DFT results

rubidium terbium erbium sulfide Rb$_{3}$TbEr$_{2}$S$_{6}$ in #12
functional: DFT-HSE06
remark: 4f levels left out
calculated least direct gap: 3.63 eV

silver antimonide Ag$_{3}$Sb in #59, +1.5% biaxial strain in the (010) plane
functional: HISS+SOC
calculated band gap: 0.00 eV
experimental value: unstrained Ag3Sb (phase not stated): band gap = 0 eV (metallic, no gap)

gadolinium nickel arsenide Gd$_{2}$Ni$_{12}$As$_{7}$ in #174
functional: DFT-r2SCAN
formation energy: -0.55 eV per atom

strontium gold silicide SrAu$_{2}$Si$_{2}$ in #139
functional: DFT-PBEsol
lowest optical phonon at the zone centre (negative if imaginary): 58.57 cm⁻¹

In$_{2}$TeSe$_{4}$ in #87, at 300 K
functional: r2SCAN+rVV10
frequency below which heat is carried in 100 nm grains (50%): 40 cm-1
frequency below which heat is carried in 100 nm grains (90%): 109 cm-1

iridium antimonide IrSb in #194
functional: DFT-r2SCAN
mean Bader basin volume (Ir): 20.2 Å³
mean Bader basin volume (Sb): 18.9 Å³

lanthanum technetium oxide La$_{5}$Tc$_{2}$O$_{12}$ in #12
functional: DFT-r2SCAN
electrons per atom (filled shells, La 5d): 1.1
band centre from the valence band top (filled shells, La 5d): -3.26 eV
electrons per atom (filled shells, La 4f): 0.2
band centre from the valence band top (filled shells, La 4f): -2.33 eV
electrons per atom (filled shells, Tc 4d): 4.7
band centre from the valence band top (filled shells, Tc 4d): -4.02 eV

intermetallic PtCu$_{6}$Au in #123
functional: DFT-r2SCAN
unscreened plasma energy of free electrons: 6.33 eV
least unscreened plasma energy over polarisations: 6.27 eV
plasmonic quality −ε1/ε2 at 633 nm: 0.84
sunlight absorbed by an opaque piece: 28 %
daylight through a 10 nm film: 29 %
width of hyperbolic range: 0.00 eV

barium zirconium tin oxide BaZrSn$_{2}$O$_{7}$ in #5
functional: DFT-PBEsol
lowest optical phonon at the zone centre (negative if imaginary): -52.57 cm⁻¹
mean electronic relative permittivity: 4.187
long-wavelength refractive index (mean over directions): 2.046

AuSiP in R3m, (11-20) surface, ending in AuSiP over AuSiP, from the bulk band edges
functional: DFT-r2SCAN
surface ionization energy: 5.89 eV

intermetallic EuAg$_{5}$ in #191
functional: DFT-r2SCAN
absorption of a small sphere in water (400 to 700 nm): 50 μm²/μm³
absorption of a small sphere in water (700 to 1350 nm): 3.5 μm²/μm³

copper hafnium telluride Cu$_{4}$HfTe$_{4}$ in #121
functional: r2SCAN+rVV10 and r2SCAN
largest longitudinal e: 0.01 C/m²
largest longitudinal d: 0.1 pC/N
largest shear d: 0.8 pC/N
size of hydrostatic d: 0.0 pC/N
largest longitudinal g: 0.9 mV m/N
largest thickness coupling k2: 0.0 %

intermetallic BaLaZn$_{10}$ in #47
functional: DFT-r2SCAN
interband ε2 (3 eV): 12
interband ε2 (5 eV): 4.9

Ba3ZnON2 in P4/mmm, O vacancy, in the growth that favours it most
functional: r2SCAN with HSE06 band edges
remark: further charges may be stable
formation energy with Fermi level at valence band top (charge +1): -0.35 eV
formation energy with Fermi level at valence band top (charge 0): 0.94 eV

(111) Cu$_{3}$SbS$_{4}$ surface in #215
functional: BEEF-vdW, on RPBE's structures
adsorption energy of H by BEEF-vdW: -0.61 eV

SnSi7C2 in Cm, +1.6% biaxial strain in the (001) plane
functional: DFT-r2SCAN
volume: 17.4 Å³ per atom